{"formula": "a-Si0.85Al0.15O0.73N0.79", "xc": "r2SCAN+rVV10", "remark": "a learned potential made the glass", "⟨Z*⟩ of Al [e]": 2.85, "⟨Z*⟩ of N [e]": -2.27, "⟨Z*⟩ of O [e]": -1.91, "⟨Z*⟩ of Si [e]": 3.26}
{"formula": "a-In2O3–SnO2–ZnO (41.8 mol% In2O3, 44 mol% SnO2, 14.2 mol% ZnO)", "xc": "r2SCAN+rVV10", "remark": "a learned potential made the glass", "⟨Z*⟩ of In [e]": 3.29, "⟨Z*⟩ of O [e]": -2.12, "⟨Z*⟩ of Sn [e]": 4.01, "⟨Z*⟩ of Zn [e]": 2.17}
{"formula": "a-As5Se51S44 (at.%)", "xc": "r2SCAN+rVV10", "remark": "a learned potential made the glass", "⟨Z*⟩ of As [e]": 1.67, "⟨Z*⟩ of S [e]": -0.22, "⟨Z*⟩ of Se [e]": 0.05}
{"formula": "a-Sb11Se82S7 (at.%)", "xc": "r2SCAN+rVV10", "remark": "a learned potential made the glass", "⟨Z*⟩ of S [e]": -0.67, "⟨Z*⟩ of Sb [e]": 2.73, "⟨Z*⟩ of Se [e]": -0.29}
{"formula": "a-(SiO2)0.726(B2O3)0.19(ZnO)0.083", "xc": "r2SCAN+rVV10", "remark": "a learned potential made the glass", "⟨Z*⟩ of B [e]": 2.22, "⟨Z*⟩ of O [e]": -1.58, "⟨Z*⟩ of Si [e]": 3.19, "⟨Z*⟩ of Zn [e]": 1.88}
{"formula": "a-Si0.7Al0.3O0.46N0.93", "xc": "r2SCAN+rVV10", "remark": "a learned potential made the glass", "⟨Z*⟩ of Al [e]": 2.76, "⟨Z*⟩ of N [e]": -2.33, "⟨Z*⟩ of O [e]": -1.99, "⟨Z*⟩ of Si [e]": 3.23}
{"formula": "a-(SiO2)0.742(B2O3)0.258", "xc": "r2SCAN+rVV10", "remark": "a learned potential made the glass; the cells have voids", "⟨Z*⟩ of B [e]": 2.21, "⟨Z*⟩ of O [e]": -1.56, "⟨Z*⟩ of Si [e]": 3.22}
{"formula": "a-Al0.5Ba0.24Hf0.18La0.08O1.03N0.29", "xc": "r2SCAN+rVV10", "remark": "a learned potential made the glass", "⟨Z*⟩ of Al [e]": 2.56, "⟨Z*⟩ of Ba [e]": 2.71, "⟨Z*⟩ of Hf [e]": 4.17, "⟨Z*⟩ of La [e]": 3.95, "⟨Z*⟩ of N [e]": -2.55, "⟨Z*⟩ of O [e]": -2.17}
{"formula": "a-Al0.5Y0.5O0.93N0.38", "xc": "r2SCAN+rVV10", "remark": "a learned potential made the glass", "⟨Z*⟩ of Al [e]": 2.53, "⟨Z*⟩ of N [e]": -2.58, "⟨Z*⟩ of O [e]": -2.25, "⟨Z*⟩ of Y [e]": 3.61}
{"formula": "amorphous Pb36La14Te50 oxide", "xc": "r2SCAN+rVV10", "remark": "a learned potential made the glass", "⟨Z*⟩ of La [e]": 4.34, "⟨Z*⟩ of O [e]": -2.21, "⟨Z*⟩ of Pb [e]": 3.09, "⟨Z*⟩ of Te [e]": 3.54}
{"formula": "a-La0.43Al0.22Hf0.18Zr0.17O0.74N0.63", "xc": "r2SCAN+rVV10", "remark": "a learned potential made the glass", "⟨Z*⟩ of Al [e]": 2.62, "⟨Z*⟩ of Hf [e]": 4.26, "⟨Z*⟩ of La [e]": 4.12, "⟨Z*⟩ of N [e]": -3.08, "⟨Z*⟩ of O [e]": -2.61, "⟨Z*⟩ of Zr [e]": 4.49}
{"formula": "a-Si0.7Mg0.3O0.52N0.78", "xc": "r2SCAN+rVV10", "remark": "a learned potential made the glass", "⟨Z*⟩ of Mg [e]": 2.11, "⟨Z*⟩ of N [e]": -2.29, "⟨Z*⟩ of O [e]": -1.95, "⟨Z*⟩ of Si [e]": 3.12}
{"formula": "amorphous Al64Sr27Si9 oxide", "xc": "r2SCAN+rVV10", "remark": "a learned potential made the glass", "⟨Z*⟩ of Al [e]": 2.57, "⟨Z*⟩ of O [e]": -1.82, "⟨Z*⟩ of Si [e]": 3.01, "⟨Z*⟩ of Sr [e]": 2.42}